Nd2O2Se (P-3m1) | DFT (PBEsol) | unit cell volume: 92.05 Å³ | number of formula units Z: 1
trigonal Ca2BaCl6 (P-31m) | r2SCAN+rVV10 | cell volume V (9 atoms): 279.0 Å³ | volume per atom: 31.00 Å³